First-principles data

Formula	Symmetry	Case	Method	Result
Sr$_{3}$Ga	P4/mmm	-	HSE12s	elastic constant C$_{33}$ 25.49 GPa; elastic constant C$_{44}$ 14.48 GPa; isotropic Poisson ratio (VRH) 0.225; longitudinal wave velocity of the polycrystalline aggregate 3.187 km/s; aggregate shear-wave velocity V$_{S}$ 1.899 km/s; Debye characteristic temperature from elastic data 179.1 K
AgAuZn$_{3}$	Cmcm	-	DFT-r2SCAN	imaginary part of the interband dielectric function at 0.5 eV 63; imaginary part of the interband dielectric function at 0.75 eV 73; imaginary part of the interband dielectric function at 1 eV 65; imaginary part of the interband dielectric function at 1.25 eV 49; imaginary part of the interband dielectric function at 1.5 eV 36; imaginary part of the interband dielectric function at 2 eV 19
C$_{16}$H$_{20}$FNO$_{2}$	P1	-	r2SCAN+rVV10	N 2p electron count per atom (filled states) 3.4; mean energy of the filled nitrogen 2p states measured from the valence band edge -4.54 eV; F 2p electron count per atom (filled states) 5.3; mean energy of the filled fluorine 2p states measured from the valence band edge -4.53 eV
HoAsS	Pnma	at 600 K	DFT-r2SCAN	cutoff frequency for 50% of the phonon heat transport 84 cm⁻¹; cutoff frequency for 90% of the phonon heat transport 159 cm⁻¹